{"compound": "Li2MnV(PO4)2", "space_group": "P21/m", "method": "r2SCAN+U", "energy above the hull (EAH) [meV per atom]": 7, "ρ_calc [g/cm3]": 3.46}
{"compound": "Sr2YHfAs4", "space_group": "P2/m, #10", "method": "r2SCAN+rVV10", "DOS at the Fermi level [per eV per atom]": 0.34}